First-principles data

Task: estimate the r²SCAN result for Y2MnPt4Ga3 (P-4m2).
Answer: energy above hull 42 meV/atom, cohesive energy 5.27 eV/atom, states at Fermi level 0.49 per eV per atom, unenhanced Sommerfeld coefficient 11.6 mJ/(mol K²), density 11.09 g/cm³ and formation energy with spin-orbit coupling -0.989 eV/atom

Q: What does r²SCAN give for Sr2FePtO6 (P21/c)?
A: The energy above hull is 37 meV/atom, the cohesive energy is 5.06 eV/atom, the states at Fermi level is 0.61 per eV per atom, the unenhanced Sommerfeld coefficient is 14.4 mJ/(mol K²), the density is 7.15 g/cm³ and the formation energy with spin-orbit coupling is -1.985 eV/atom.

Q: What does r²SCAN give for Ti2NbMn2 (Cmcm)?
A: The energy above hull is 60 meV/atom, the cohesive energy is 4.49 eV/atom, the states at Fermi level is 0.56 per eV per atom, the unenhanced Sommerfeld coefficient is 6.60 mJ/(mol K²) and the density is 6.95 g/cm³.

Q: What does r²SCAN give for MgAgIn2 (I4/mmm)?
A: The energy above hull is 24 meV/atom, the cohesive energy is 2.44 eV/atom, the states at Fermi level is 0.30 per eV per atom, the unenhanced Sommerfeld coefficient is 2.88 mJ/(mol K²) and the density is 6.96 g/cm³.

Q: What does r2SCAN+rVV10 give for In2USnTe4 (P2/m)?
A: The energy above hull is 99 meV/atom, the cohesive energy is 3.61 eV/atom, the states at Fermi level is 0.44 per eV per atom, the unenhanced Sommerfeld coefficient is 8.32 mJ/(mol K²), the density is 6.87 g/cm³ and the formation energy with spin-orbit coupling is -0.499 eV/atom.

Task: estimate the r²SCAN result for LuTi2Ga4 (I4/mmm).
Answer: energy above hull 0.0 meV/atom, cohesive energy 4.16 eV/atom, states at Fermi level 0.49 per eV per atom, unenhanced Sommerfeld coefficient 8.05 mJ/(mol K²) and density 7.56 g/cm³

Task: estimate the r²SCAN result for Ag6AlF12 (R-3).
Answer: energy above hull 10 meV/atom, cohesive energy 3.47 eV/atom, states at Fermi level 0.21 per eV per atom, unenhanced Sommerfeld coefficient 9.3 mJ/(mol K²) and density 5.69 g/cm³

Task: estimate the r²SCAN result for YSc2MgPt2 (P-3m1).
Answer: energy above hull 60 meV/atom, cohesive energy 5.18 eV/atom, states at Fermi level 0.66 per eV per atom, unenhanced Sommerfeld coefficient 9.42 mJ/(mol K²), density 8.03 g/cm³ and formation energy with spin-orbit coupling -0.961 eV/atom

Q: What does r²SCAN give for Hf2ZrB6 (P6/mmm)?
A: The energy above hull is 0.0 meV/atom, the cohesive energy is 7.24 eV/atom, the states at Fermi level is 0.09 per eV per atom, the unenhanced Sommerfeld coefficient is 1.89 mJ/(mol K²), the density is 9.45 g/cm³ and the formation energy with spin-orbit coupling is -1.068 eV/atom.

Q: What does r²SCAN give for BaMgGa2Sn2 (P-3m1)?
A: The energy above hull is 71 meV/atom, the cohesive energy is 3.04 eV/atom, the states at Fermi level is 0.25 per eV per atom, the unenhanced Sommerfeld coefficient is 3.54 mJ/(mol K²), the density is 5.57 g/cm³ and the formation energy with spin-orbit coupling is -0.383 eV/atom.

Q: What does r²SCAN give for Sc4NS2 (Cmmm)?
A: The energy above hull is 89 meV/atom, the cohesive energy is 5.58 eV/atom, the states at Fermi level is 0.40 per eV per atom, the unenhanced Sommerfeld coefficient is 6.58 mJ/(mol K²) and the density is 3.44 g/cm³.

Q: What does r²SCAN give for Hf3ZrBN3 (Pm-3m)?
A: The energy above hull is 8 meV/atom, the cohesive energy is 7.35 eV/atom, the states at Fermi level is 0.26 per eV per atom, the unenhanced Sommerfeld coefficient is 4.96 mJ/(mol K²), the density is 11.53 g/cm³ and the formation energy with spin-orbit coupling is -1.678 eV/atom.

Q: What does r²SCAN give for CrRhSnO6 (P42nm)?
A: The energy above hull is 71 meV/atom, the cohesive energy is 4.85 eV/atom, the states at Fermi level is 0.08 per eV per atom, the unenhanced Sommerfeld coefficient is 1.62 mJ/(mol K²), the density is 6.39 g/cm³ and the formation energy with spin-orbit coupling is -1.598 eV/atom.

Q: What does r²SCAN give for ScFe3 (R-3m)?
A: The energy above hull is 40 meV/atom, the cohesive energy is 4.59 eV/atom, the states at Fermi level is 0.55 per eV per atom, the unenhanced Sommerfeld coefficient is 5.16 mJ/(mol K²) and the density is 6.19 g/cm³.

Q: What does r²SCAN give for Y5RuAg4 (P4/mmm)?
A: The energy above hull is 14 meV/atom, the cohesive energy is 4.18 eV/atom, the states at Fermi level is 0.62 per eV per atom, the unenhanced Sommerfeld coefficient is 14.7 mJ/(mol K²) and the density is 7.08 g/cm³.

Task: estimate the r2SCAN+rVV10 result for CsYInSe3 (P21/m).
Answer: energy above hull 73 meV/atom, cohesive energy 4.16 eV/atom, states at Fermi level 0.18 per eV per atom, unenhanced Sommerfeld coefficient 2.64 mJ/(mol K²) and density 4.77 g/cm³

Task: estimate the r²SCAN result for Sr4Pd5ZnP6 (Immm).
Answer: energy above hull 45 meV/atom, cohesive energy 4.04 eV/atom, states at Fermi level 0.27 per eV per atom, unenhanced Sommerfeld coefficient 10.1 mJ/(mol K²) and density 6.13 g/cm³

Task: estimate the r2SCAN+rVV10 result for SrLa2Te3 (Immm).
Answer: energy above hull 33 meV/atom, cohesive energy 4.86 eV/atom, states at Fermi level 0.51 per eV per atom, unenhanced Sommerfeld coefficient 7.14 mJ/(mol K²), density 6.00 g/cm³ and formation energy with spin-orbit coupling -1.868 eV/atom

Q: What does r²SCAN give for Mo3NiB3 (Cmcm)?
A: The energy above hull is 0.0 meV/atom, the cohesive energy is 6.24 eV/atom, the states at Fermi level is 0.35 per eV per atom, the unenhanced Sommerfeld coefficient is 5.74 mJ/(mol K²) and the density is 8.78 g/cm³.

Task: estimate the r²SCAN result for Zr9Ir7In14 (Fm-3m).
Answer: energy above hull 6 meV/atom, cohesive energy 5.11 eV/atom, states at Fermi level 0.27 per eV per atom, unenhanced Sommerfeld coefficient 18.9 mJ/(mol K²), density 9.99 g/cm³ and formation energy with spin-orbit coupling -0.618 eV/atom

Task: estimate the r²SCAN result for Ag3Au4 (I4/mmm).
Answer: energy above hull 43 meV/atom, cohesive energy 3.22 eV/atom, states at Fermi level 0.25 per eV per atom, unenhanced Sommerfeld coefficient 4.20 mJ/(mol K²), density 14.97 g/cm³ and formation energy with spin-orbit coupling -0.023 eV/atom

Task: estimate the r2SCAN+rVV10 result for CuTa4S8 (P-1).
Answer: energy above hull 0.0 meV/atom, cohesive energy 5.94 eV/atom, states at Fermi level 0.41 per eV per atom, unenhanced Sommerfeld coefficient 12.5 mJ/(mol K²), density 7.21 g/cm³ and formation energy with spin-orbit coupling -1.154 eV/atom

Task: estimate the r²SCAN result for Y3Ni7B2 (R-3m).
Answer: energy above hull 9 meV/atom, cohesive energy 5.24 eV/atom, states at Fermi level 0.59 per eV per atom, unenhanced Sommerfeld coefficient 16.6 mJ/(mol K²) and density 7.37 g/cm³

Q: What does r²SCAN give for TiPd3In (C2/m)?
A: The energy above hull is 24 meV/atom, the cohesive energy is 4.48 eV/atom, the states at Fermi level is 0.37 per eV per atom, the unenhanced Sommerfeld coefficient is 4.40 mJ/(mol K²) and the density is 9.98 g/cm³.

Task: estimate the r²SCAN result for SrPd3Zn2 (P6/mmm).
Answer: energy above hull 0.0 meV/atom, cohesive energy 3.52 eV/atom, states at Fermi level 0.27 per eV per atom, unenhanced Sommerfeld coefficient 3.90 mJ/(mol K²) and density 8.16 g/cm³

Task: estimate the r²SCAN result for CaIrP (Pmc21).
Answer: energy above hull 60 meV/atom, cohesive energy 5.27 eV/atom, states at Fermi level 0.51 per eV per atom, unenhanced Sommerfeld coefficient 3.57 mJ/(mol K²), density 7.52 g/cm³ and formation energy with spin-orbit coupling -1.062 eV/atom

Q: What does r²SCAN give for VRhGe (Pnma)?
A: The energy above hull is 0.0 meV/atom, the cohesive energy is 5.19 eV/atom, the states at Fermi level is 0.77 per eV per atom, the unenhanced Sommerfeld coefficient is 5.46 mJ/(mol K²) and the density is 8.59 g/cm³.

Q: What does r²SCAN give for AuSc4N3 (P63/mmc)?
A: The energy above hull is 83 meV/atom, the cohesive energy is 6.00 eV/atom, the states at Fermi level is 0.34 per eV per atom, the unenhanced Sommerfeld coefficient is 6.40 mJ/(mol K²), the density is 6.42 g/cm³ and the formation energy with spin-orbit coupling is -1.771 eV/atom.

Task: estimate the r²SCAN result for Pd3BiP (Pnma).
Answer: energy above hull 63 meV/atom, cohesive energy 3.95 eV/atom, states at Fermi level 0.45 per eV per atom, unenhanced Sommerfeld coefficient 5.35 mJ/(mol K²), density 10.6 g/cm³ and formation energy with spin-orbit coupling -0.333 eV/atom

Task: estimate the r²SCAN result for GaHf5S8 (C2/m).
Answer: energy above hull 121 meV/atom, cohesive energy 5.70 eV/atom, states at Fermi level 0.52 per eV per atom, unenhanced Sommerfeld coefficient 17.4 mJ/(mol K²), density 6.80 g/cm³ and formation energy with spin-orbit coupling -1.530 eV/atom

Q: What does r²SCAN give for HfCo4Ga (F-43m)?
A: The energy above hull is 102 meV/atom, the cohesive energy is 4.89 eV/atom, the states at Fermi level is 1.44 per eV per atom, the unenhanced Sommerfeld coefficient is 20.34 mJ/(mol K²), the density is 10.34 g/cm³ and the formation energy with spin-orbit coupling is -0.204 eV/atom.

Task: estimate the r²SCAN result for Y13Mg2 (P-1).
Answer: energy above hull 56 meV/atom, cohesive energy 3.77 eV/atom, states at Fermi level 0.82 per eV per atom, unenhanced Sommerfeld coefficient 28.9 mJ/(mol K²) and density 4.16 g/cm³